Computed values

According to r2SCAN+rVV10, amorphous Si oxynitride with 76% N (remark: a learned potential made the glass) has a mean Born charge (N) of -2.35 e, a mean Born charge (O) of -1.98 e and a mean Born charge (Si) of 3.28 e.
According to r²SCAN, a neutral Ni-on-Ta antisite (Ni<sub>Ta</sub>) in Ta<sub>2</sub>Pd<sub>9</sub>Ni [P4/mmm] (48-atom cell) has a spin polarisation near the Fermi level of -34.79 % and a largest spin moment on one atom of 1.335 μB.
According to r2SCAN+rVV10, AcSb [Fm-3m] has a bulk modulus of 54 GPa.
According to r2SCAN+D3(BJ), ordered Zr<sub>0.5</sub>Ti<sub>0.5</sub>Te<sub>2</sub> [P2/m] (-1.2% biaxial strain in the (100) plane) has a lowest optical phonon at the zone centre (negative if imaginary) of 74.61 cm⁻¹.
According to HSE, HgCd<sub>2</sub>Se<sub>2</sub>S [Cmc2<sub>1</sub>] has a calculated least direct gap of 1.20 eV, a calculated band gap with spin-orbit coupling of 1.11 eV and a calculated least direct gap with spin-orbit coupling of 1.11 eV.
According to r²SCAN, Ca<sub>2</sub>YNpN<sub>4</sub> [P2/m] has a mean Bader basin volume (Ca) of 12.4 Å³, a mean Bader basin volume (Y) of 12.9 Å³, a mean Bader basin volume (Np) of 16.2 Å³ and a mean Bader basin volume (N) of 16.2 Å³.
According to r2SCAN shifted to the HSE06 gap, SiP<sub>2</sub>O<sub>7</sub> [Pa-3] has an onset of direct absorption at 10 per μm of 9.70 eV, a direct absorption at 589 nm of 0.00 per μm and an efficiency of an ideal solar cell 0.5 μm thick by direct absorption of 0.0 %.
According to r²SCAN, TiPt<sub>5</sub>Be<sub>4</sub> [P4/mmm] has a net magnetic moment of 0.00 μB per atom.
At the HSE06+SOC level, electrons in monoclinic Cu2SiS3 [Cc] shows a highest power factor over relaxation time (with a coefficient of at least 100 microvolt per K, 300 K) of 12 ×10¹⁰ W/(m K² s).
At the r²SCAN level, NbV<sub>2</sub>Pd<sub>9</sub> [P4/mmm] shows a quadrupole coupling size (V) of 2.65 MHz and a highest NQR line (V) of 0.568 MHz.
According to HSE, La<sub>3</sub>Bi<sub>5</sub>O<sub>8</sub>I<sub>4</sub>Cl<sub>4</sub> [Cmm2] has a calculated band gap of 3.12 eV.
At the r²SCAN level, YCoRu2Ga4 [R-3m] shows a plasma frequency of 3.38 eV, a rms Fermi velocity of 3.77 ×10⁵ m/s, a resistivity times mean free path of 18.6 ×10⁻¹⁶ Ω m², a lowest plasma frequency of 1.70 eV, a highest plasma frequency of 3.96 eV and a resistivity times mean free path along best axis of 14.3 ×10⁻¹⁶ Ω m².
According to HSE, Tl2SrPb2Se4 [C2/m] (on the lattice of Cs2SrPb2Se4) has a calculated band gap of 1.85 eV.
At the PET-MAD-S 1.6+D3(BJ) (machine-learned potential) level, C<sub>4</sub>F<sub>12</sub>P<sub>2</sub> [P-1] shows a formation energy of -1.54 eV per atom.
At the GGA-PBEsol level, HgMg<sub>2</sub>S<sub>2</sub>Se [R3m] shows a lowest optical phonon at the zone centre (negative if imaginary) of 33.74 cm⁻¹.
At the r²SCAN level, Gd2HfS5 [Pnma] shows a mean Bader basin volume (Gd) of 16.2 Å³, a mean Bader basin volume (Hf) of 12.2 Å³ and a mean Bader basin volume (S) of 24.0 Å³.
At the r²SCAN level, Bi2MoO6 [Pca21] (at 300 K) shows a median free path (heat carriers) of 3.8 nm, a median speed (heat carriers) of 2.0 km/s and a median lifetime (heat carriers) of 3.1 ps.
According to r²SCAN, a neutral vacancy on the N sublattice (V<sub>N</sub>) in Ti<sub>4</sub>InN [Cmcm] (N-rich) has a formation energy of 4.28 eV.
According to r2SCAN+rVV10 with HSE06 band edges, I4/mmm Ca4Bi2O(001) on Pnma Rb2ZnCl4(001) has a valence offset (film less substrate) of 5.11 eV and a conduction offset (film less substrate) of 0.07 eV.
According to r2SCAN+rVV10, Pbam PbZrO3(001) on P4/nmm CaHI(001) has a work of separation of 0.37 J/m², a shortest distance across of 3.34 Å and an interface dipole of 0.71 eV.
At the r2SCAN+rVV10 level, KNbSe<sub>2</sub> [P2<sub>1</sub>/m] shows a formation energy of -1.16 eV per atom.
At the r2SCAN+rVV10 level, ScAl<sub>3</sub>N<sub>4</sub>(010) grown on Au(111) (remark: this method missed its lab check) shows a static permittivity of the film's bulk crystal along the normal of 9.08 and an electronic permittivity of the film's bulk crystal along the normal of 4.82.
According to GGA-PBEsol, Li2WO4 [Fd-3m] has a lowest optical phonon at the zone centre (negative if imaginary) of 95.12 cm⁻¹, a mean lattice thermal conductivity at 300 K of 1.760 W/(m K) and a mean lattice thermal conductivity at 300 K with a single isotope of each element of 1.772 W/(m K).
At the PET-MAD-S 1.6 (machine-learned potential) level, In<sub>2</sub>GaSb<sub>3</sub> [Cmc2<sub>1</sub>] shows a lowest optical phonon at the zone centre (negative if imaginary) of 32.81 cm⁻¹, a mean lattice thermal conductivity at 300 K of 8.814 W/(m K) and a mean lattice thermal conductivity at 300 K with a single isotope of each element of 8.865 W/(m K).